Simulation summary

formula  space group  case  method  remark  result
RbCu₂VS₄  Ama2  Mn dopant on a Cu site, 4b position, fractional coordinates 0.25, 0.4, 0.25  r²SCAN with HSE06 band edges  -  (+/0) CTL above the VBM 0.75 eV; (+/0) CTL below the CBM 1.39 eV; (0/-) CTL above the VBM 1.41 eV; (0/-) CTL below the CBM 0.74 eV
Mg3TeSe2  Cc  Te vacancy  r²SCAN+rVV10 with HSE06 band edges  further charges may be stable  emission bandwidth at room temperature for hole capture by a center of charge 0 0.57 eV
Sc2Te5O13  P-1  -  r²SCAN and r²SCAN+rVV10  -  ωLO,max 838 cm⁻¹
In₂AlBAs₄  Amm2  -  PET-OMAD-S (machine-learned potential)  without LO-TO splitting  highest Γ-point phonon frequency 531 cm⁻¹
In₅S₅Br  Pmn2₁  for T = 300 K  r²SCAN  -  50% quantile of the κL-weighted phonon frequency distribution 49 cm⁻¹; 90% quantile of the κL-weighted phonon frequency distribution 166 cm⁻¹
Pt₁₂GaSn₃  P4/mmm  neutral vacancy on the Pt sublattice (site 5 of 5), 32-atom host supercell  r²SCAN  -  DOS within ~0.4 eV of EF 0.376 states/eV per atom
Au₂Zn  Immm  -  r²SCAN  -  average Bader volume per Au atom 18.9 Å3; average Bader volume per Zn atom 11.0 Å3
Th₃ZrO₈  R-3m  -  HSE06  -  calculated bandgap energy 5.6 eV
Ni₂ZnAs  P2₁/c  -  r²SCAN  -  magnitude of e²qQ/h at the As site 64.4 MHz; highest ν_NQR(As) 35.9 MHz
CoSb2O4  P42/m  -  r²SCAN+U  -  hull distance 0.0 meV/atom; density 5.60 g/cm^3; ΔEf with SOC -1.445 eV per atom
RbAg(SO4)2  P-1  -  r²SCAN  -  mean Bader charge on rubidium atoms 0.92 e; mean Bader charge on silver atoms 1.28 e; mean Bader charge on sulfur atoms 4.03 e; mean Bader charge on oxygen atoms -1.28 e
BaCu8P4  I4/m  substrate: Fe(001)  r²SCAN  -  in-plane strain for the best simple epitaxial match to the iron (001) substrate 15.2 %; minimum matching area on Fe(001) within 2% lattice mismatch 107 Å²
stibnite (Sb2S3)  Pnma  -  PET-OMat-S+D3(BJ) (machine-learned potential)  -  lowest optical phonon frequency at Γ (imaginary shown as negative) 28.12 cm⁻¹
CsK₂Sn₂Br₇  Imm2  -  r²SCAN+rVV10 shifted to the HSE06 gap  -  calculated absorption edge offset above Eg 0.00 eV; photon energy hν at the 10 per micron onset of direct absorption 2.70 eV; direct absorption coefficient at 589 nm 0.00 per μm; photovoltaic efficiency limit of a 0.5 μm film from direct optical transitions 16.7 %
CaPd₂Ag₄  I4/mmm  -  r²SCAN  -  Ca 3d partial density of states at the Fermi level per eV per Ca atom 0.32; Pd 4d partial density of states at the Fermi level per eV per Pd atom 0.28; Ag 4d partial density of states at the Fermi level per eV per Ag atom 0.040
NaTl2PaSe4  P2/m  -  HSE06  -  calculated bandgap energy 1.4 eV